With r2SCAN+rVV10 shifted to the HSE06 gap, we obtain for In₂VTe₄ [#164] an ordinary refractive index at 589 nm of 3.20 and a refractive index at 589 nm for light polarized along c of 3.40.
Calculations on YRh2Ga [P4/mmm] with r2SCAN yield a plasma frequency ωp of 3.20 eV, a Fermi velocity vF (rms) of 6.03 ×10⁵ m/s, a ρλ of 30.4 ×10⁻¹⁶ Ω m², a minimum plasma energy ħω_p of 2.87 eV, a largest principal plasma frequency of 3.79 eV and a product of bulk resistivity and mean free path (ρ0λ) along the optimal axis of 21.4 ×10⁻¹⁶ Ω m².
Calculations on CsKAuSb [#11] with r2SCAN+rVV10 shifted to the HSE06 gap yield a calculated absorption edge offset above Eg of 0.73 eV, a direct-transition absorption onset at α = 10 × 10⁴ cm⁻¹ of 2.42 eV, an optical absorption coefficient for vertical transitions at a wavelength of 589 nm of 3.1 per μm and an ideal solar cell efficiency η (thickness L = 0.5 μm, direct absorption) of 19.8 %.
With r2SCAN+rVV10, we obtain for C15H22O [P21] a stiffness matrix element C46 of -0.4 GPa.
Calculations on rhombohedral NaNbO₃ [#161] with r2SCAN yield a largest electro-optic tensor element rij of 40.9 pm/V, a (n³r)_max of 417 pm/V and a highest n³r normalized by the relative permittivity in the field direction of 12.1 pm/V.
Calculations on ordered MgCd₂GeTe₁.₅Se₂.₅ [#156] with r2SCAN yield an electronic dielectric permittivity εel (r2SCAN meta-GGA) of 10.11.
Calculations on ScPd₅S [#123] with r2SCAN yield a plasma frequency ωp of 2.81 eV, a Fermi velocity vF (rms) of 2.82 ×10⁵ m/s, a ρλ of 20.5 ×10⁻¹⁶ Ω m², a minimum plasma energy ħω_p of 2.66 eV, a largest principal plasma frequency of 3.08 eV and a product of bulk resistivity and mean free path (ρ0λ) along the optimal axis of 20.1 ×10⁻¹⁶ Ω m².
With r2SCAN, we obtain for the (102) surface of Lu3HfPt4Sn4 [I-42m] a WF of 3.97 eV.
With r2SCAN shifted to the HSE06 gap, we obtain for Cs2RbAl3F12 [R-3m] a n(0) of 1.43, a high-frequency dielectric constant ε∞ of 2.05, a n(589 nm) of 1.44, a zero-frequency electronic birefringence Δn(0) of 0.000, a Δn(589 nm) of 0.000 and an Abbe number (νd) of 110.
With HSE06, we obtain for the (C_N–P_Si) defect complex in sinoite (Si₂N₂O) a (+/0) defect level above the top of the valence band of 1.42 eV, a (+/0) defect level below the bottom of the conduction band of 5.19 eV, a (0/2-) defect level above the top of the valence band of 5.67 eV and a (0/2-) defect level below the bottom of the conduction band of 0.93 eV.
With r2SCAN, we obtain for SrZnB₂O₅ [#5] an atomic volume of 11.8 Å3/atom.
With r2SCAN+rVV10 with HSE06 band edges, we obtain for Cd_Mg in ordered Mg₀.₅Cd₀.₅Te [#31] (under the most favorable growth conditions for the defect) a defect formation energy of the +2 charge state for EF at the valence band edge of 0.89 eV and a defect formation energy of the 0 charge state for EF at the valence band edge of 0.01 eV.